r²SCAN predicts that SrY$_{12}$Ni$_{6}$ (Im$\bar{3}$, #204) has a CIELAB lightness L* of 80, an a* value of 2, a b* value of 1 and a CIELAB chroma C* of 2.
r²SCAN predicts that Ti$_{2}$Ta$_{3}$Ru (P6$_{3}$/mmc, #194) has a CIELAB lightness L* of 79, an a* value of 5, a b* value of 3 and a CIELAB chroma C* of 6.
r²SCAN predicts that Ba$_{8}$RhAu$_{2}$Ga (Cmmm, #65) has a CIELAB lightness L* of 79, an a* value of 1, a b* value of 12 and a CIELAB chroma C* of 12.
r²SCAN predicts that ScMgNiZn (F$\bar{4}$3m, #216) has a CIELAB lightness L* of 73, an a* value of 10, a b* value of 3 and a CIELAB chroma C* of 10.
r²SCAN gives TaNbSe$_{3}$ (P2$_{1}$/m, #11) a CIELAB lightness L* of 68, an a* value of -1, a b* value of 0.00 and a CIELAB chroma C* of 1.
r²SCAN gives Hf3Ir2PdAl3 (P-62m) a CIELAB lightness L* of 77, an a* value of 3, a b* value of -1 and a CIELAB chroma C* of 3.
r²SCAN gives Y$_{2}$Ni$_{3}$RhAs$_{4}$ (P$\bar{4}$m2, #115) a CIELAB lightness L* of 77, an a* value of -1, a b* value of 3 and a CIELAB chroma C* of 4.
r²SCAN gives Y6PN2S2 (C2/m) a CIELAB lightness L* of 62, an a* value of 11, a b* value of 12 and a CIELAB chroma C* of 16.
r²SCAN gives Pd$_{6}$CuBi (P4/mmm, #123) a CIELAB lightness L* of 84, an a* value of 0.00, a b* value of 3 and a CIELAB chroma C* of 3.
r²SCAN gives Cu$_{4}$Au$_{5}$Ge (P4/mmm, #123) a CIELAB lightness L* of 86, an a* value of 1, a b* value of 8 and a CIELAB chroma C* of 8.
r²SCAN gives Mg2Ir5SnSi2 (P4/mbm) a CIELAB lightness L* of 80, an a* value of -2, a b* value of 8 and a CIELAB chroma C* of 8.
r²SCAN predicts that Au$_{3}$Ga$_{2}$Sn (Pmma, #51) has a CIELAB lightness L* of 87, an a* value of -1, a b* value of 1 and a CIELAB chroma C* of 1.
r²SCAN gives europium oxysulfate (Eu$_{2}$O$_{2}$(SO$_{4}$)) (C2/c, #15) a CIELAB lightness L* of 37, an a* value of -1, a b* value of 5 and a CIELAB chroma C* of 5.
r²SCAN predicts that YPd5In2 (I4/mmm) has a CIELAB lightness L* of 75, an a* value of 5, a b* value of -5 and a CIELAB chroma C* of 7.
r²SCAN predicts that La$_{2}$PdPt$_{4}$As$_{3}$ (P$\bar{4}$m2, #115) has a CIELAB lightness L* of 74, an a* value of 0.00, a b* value of 4 and a CIELAB chroma C* of 4.
r²SCAN gives ZrCo2GaAl4 (I4/mmm) a CIELAB lightness L* of 75, an a* value of -1, a b* value of 1 and a CIELAB chroma C* of 2.